Computed values

| compound | symmetry | theory | remark | result |
|---|---|---|---|---|
| a-Ir₂₇Si₆Zr₆₇ | - | r2SCAN | a learned potential made the glass | material density 9.387 g/cc; mean coordination number 12.25; average nearest-neighbor bond length 3.067 angstrom; ΔEf -0.592 eV/atom |
| tetragonal SrCoHgGa₂ | P4/mmm | r2SCAN | - | D_calc 7.558 g/cc; mean distance to the closest neighbouring atom 2.534 angstrom; cell parameter a 4.590 angstrom; lattice parameter c 5.075 angstrom; average distance from the Hg site to its 2 nearest neighbors 2.538 angstrom |